Mg3PAs in Cmme by DFT (PBEsol) → unit-cell volume (20 atoms) 447.2 Å³
beta-Nb<sub>2</sub>C by DFT (r2SCAN) → volume of the conventional unit cell 126.5 Å³, number of formula units Z 3
Sr-Zn-In compound Sr<sub>3</sub>Zn<sub>2</sub>In<sub>3</sub> in Cmcm, orthorhombic by DFT (r2SCAN) → conventional cell volume (Z = 4) 923.2 Å³, volume per atom 28.85 Å³
SrCu8Au4Zn in I4/mcm by DFT (r2SCAN) → cell volume V (56 atoms) 873.0 Å³
dhcp Pd in P63/mmc by MACE-MPA-0 (machine-learned potential) → unit-cell volume 62.27 Å³, number of atoms in the cell 4
Zr-Ta-Au compound ZrTaAu<sub>8</sub> in Cmmm, orthorhombic by SOGGA → volume of the conventional unit cell (Z = 2) 343.2 Å³, volume per atom 17.16 Å³
Nb3MoC4 in I4/mmm by DFT (LDA) → unit cell volume (16 atoms) 172.6 Å³
AuRhGeS4 in Imma by DFT (PBEsol) → cell volume V (Z = 4) 508.5 Å³